Simulation summary

Pd2Si (palladium silicide) (space group P-62m, hexagonal) | r2SCAN+D3 | cell volume 124.8 Å³ | number of formula units Z 3 | volume per atom 13.87 Å³
AlGaNi6 (space group P4/mmm, tetragonal) | r2SCAN meta-GGA | cell volume 88.18 Å³ | number of formula units Z 1
Ge2MgO6Zn (space group R3, rhombohedral) | SevenNet-0 (machine-learned potential) | unit-cell volume (hexagonal axes) 306.6 Å³ | number of formula units Z 3 | volume per atom 10.22 Å³
Ba2O13Ti6 (space group C2/m, monoclinic) | r2SCAN meta-GGA | volume of the unit cell (Z = 2) 533.8 Å³
CuAl3O5 (space group P-1) | r2SCAN meta-GGA | unit-cell volume 673.2 Å³ | number of atoms in the cell 72
Rb3KI4 (space group Cmmm) | PET-OMat-S (machine-learned potential) | cell volume (16 atoms) 816.5 Å³
GePb5Sn2 (space group R3m, rhombohedral) | HISS | volume of the unit cell (hexagonal axes, 24 atoms) 878.3 Å³
Ca2GaSrZn8 (space group R-3m, rhombohedral) | PET-OMat-S (machine-learned potential) | volume of the conventional unit cell (hexagonal axes, 36 atoms) 712.7 Å³ | volume per atom 19.80 Å³
cubic perovskite CsCaF3 (space group Pm-3m) | PET-OMat-S (machine-learned potential) | volume of the unit cell (Z = 1) 96.19 Å³
AuIn2Ti3 (space group P4/mmm, tetragonal) | r2SCAN meta-GGA | cell volume 111.2 Å³ | number of atoms in the cell 6
AsGe2SbTe5 (space group P3m1, trigonal) | rev-vdW-DF2 | unit cell volume (Z = 1) 258.6 Å³ | volume per atom 28.73 Å³
LiMg2Si (space group Cmcm, orthorhombic) | DFT (PBE) | conventional cell volume (Z = 4) 328.3 Å³ | volume per atom 20.52 Å³
InPS4 (space group I-4, tetragonal) | DFT (PBEsol) | unit cell volume (Z = 2) 286.6 Å³
C10H20O7 (space group P-1, triclinic) | r2SCAN+rVV10 | volume of the conventional unit cell (Z = 2) 535.0 Å³
CdSeTeZn (space group Pmm2, orthorhombic) | DFT-LDA | cell volume 109.4 Å³ | number of formula units Z 1
Ga2LaSc (space group Fm-3m, cubic) | DFT-LDA | unit-cell volume (Z = 4) 344.2 Å³
BiMg3 (space group Pm-3m, cubic) | DFT (PBEsol) | unit cell volume (Z = 1) 95.13 Å³
Pd3Sc2V (space group P2/m, monoclinic) | r2SCAN meta-GGA | volume of the conventional unit cell (6 atoms) 101.3 Å³
CTaW2 (space group P4/nmm, tetragonal) | r2SCAN meta-GGA | cell volume V (8 atoms) 109.6 Å³
IrLaSc (space group P4/nmm, tetragonal) | r2SCAN meta-GGA | conventional cell volume 143.1 Å³ | number of formula units Z 2
N6Ti4VZr (space group P3m1, trigonal) | PET-OMAD-S (machine-learned potential) | unit cell volume (Z = 1) 114.5 Å³
Au4Co16ScTi3 (space group P-43m, cubic) | r2SCAN meta-GGA (remark: doubtful) | cell volume 308.4 Å³ | number of atoms in the cell 24 | volume per atom 12.85 Å³
BaClFGa2Ge2Mg3O10 (space group P21, monoclinic) | r2SCAN meta-GGA | conventional cell volume 538.0 Å³ | number of formula units Z 2
As4HgMgSn2 (space group I-4, tetragonal) | DFT-LDA | volume of the unit cell (16 atoms) 431.6 Å³
CdMg3O4 (space group P3m1, trigonal) | PET-OMat-S (machine-learned potential) | volume of the unit cell 106.9 Å³ | number of formula units Z 1
CsCl-type iron monosilicide | DFT-LDA | cell volume 19.86 Å³ | number of formula units Z 1
CaHf2N4Ti (space group R-3m, rhombohedral) | r2SCAN meta-GGA | volume of the conventional unit cell (hexagonal axes) 281.3 Å³ | number of atoms in the cell 24 | volume per atom 11.72 Å³
SrTa2Cl12 (space group Pa-3) | r2SCAN+rVV10 | volume of the unit cell (60 atoms) 1638 Å³
rocksalt magnesium selenide (space group Fm-3m, cubic) | MACE-MPA-0+D3(BJ) (machine-learned potential) | conventional cell volume (Z = 4) 159.1 Å³ | volume per atom 19.88 Å³
CsAlSi (space group P-6m2) | PET-MAD-S 1.6 (machine-learned potential) | volume of the conventional unit cell (3 atoms) 97.14 Å³
AsBe2Ge2P3 (space group C2, monoclinic) | r2SCAN+rVV10 | unit-cell volume (16 atoms) 286.1 Å³
Al6O12W (space group R-3, rhombohedral) | MACE-MPA-0 (machine-learned potential) | unit cell volume (hexagonal axes) 532.4 Å³ | number of atoms in the cell 57